Calculated properties

rhombohedral CsLiMgH$_{4}$ (#160) / r²SCAN / calculated E$_{g}$ 2.47 eV
orthorhombic Sr$_{3}$ZnIn (#63), (010) facet, film thickness 10.8 Å / rev-vdW-DF2 / calculated E$_{g}$ 0.00 eV
Li2Sn2TeSe2 (R-3m) / r2SCANh / calculated E$_{g}$ 1.27 eV
rhombohedral In$_{2}$Al$_{5}$P$_{3}$As$_{4}$ (#160), P = 1 GPa / PBEsol / calculated E$_{g}$ 0.70 eV